DFT results

HSE06+D3 predicts that C4Cl3CoO4Si [R3] (-1.5% axial strain in the [11-20] direction) has a volume per atom of 19.9 Å3/atom.
r2SCAN predicts that Zn3Sr2As2O2 [I4/mmm] has a zz component of the Sr electric-field-gradient tensor in its principal axis system of 1.58 ×10²¹ V/m², a strontium electric field gradient (EFG) asymmetry parameter of 0.00, a magnitude of CQ(Sr) of 11.6 MHz, a highest Sr NQR frequency of 1.94 MHz, a zz component of the As electric-field-gradient tensor in its principal axis system of 2.19 ×10²¹ V/m² and an arsenic electric field gradient (EFG) asymmetry parameter of 0.00.
r2SCAN gives the 99Ru Mössbauer spectrum of Sc5RuGa4 [P4/mmm] a Ru isomer shift δ (vs. Ru metal) of -0.09 mm/s, a Ru quadrupole coupling constant of 0.28 mm/s, a zz component of the Ru electric-field-gradient tensor in its principal axis system of 3.64 ×10²¹ V/m² and a ruthenium electric field gradient (EFG) asymmetry parameter of 0.00.
r2SCAN gives PdAl2 [Pnma] an optical absorption per unit volume of a small spherical particle in water between 400 and 700 nm of 10 μm²/μm³ and an optical absorption per unit volume of a small spherical particle in water between 700 and 1350 nm of 4.3 μm²/μm³.
r2SCAN+rVV10 predicts that a-Hf17.7Ta13.4O68.9 (remark: a learned potential made the glass; this method failed its lab check; its conductivities tend to be low) has an Allen–Feldman thermal conductivity κAF at T = 100 K of 0.364 W/mK, an Allen–Feldman thermal conductivity κAF at T = 150 K of 0.495 W/mK, an Allen–Feldman thermal conductivity κAF at T = 200 K of 0.595 W/mK, an Allen–Feldman thermal conductivity κAF at T = 250 K of 0.672 W/mK, an Allen–Feldman thermal conductivity κAF at T = 400 K of 0.803 W/mK and an Allen–Feldman thermal conductivity κAF at T = 500 K of 0.845 W/mK.
r2SCAN gives AlGa2Nb [I4/mmm] a Re εr at 633 nm wavelength of 17 and an ε2 at 633 nm of 21.
HSE06 + spin-orbit coupling gives MgCa2Sb2 [Cmc2_1] a Seebeck tensor component Saa at 600 K without doping of -648 μV K⁻¹, a Seebeck tensor component Saa at 900 K without doping of -464 μV K⁻¹, a thermopower S (undoped, c direction, 600 K) of 479 μV K⁻¹ and a thermopower S (undoped, c direction, 900 K) of 308 μV K⁻¹.
r2SCAN predicts that Ga4LaSr [Immm] has an ωp of 2.52 eV, a Fermi velocity vF (rms) of 3.87 ×10⁵ m/s, a ρ0 × λ of 32.6 ×10⁻¹⁶ Ω m², a ħω_p,min of 1.74 eV, a largest intraband plasma frequency of 3.08 eV and a product of resistivity and electron mean free path along the most favourable axis of 23.6 ×10⁻¹⁶ Ω m².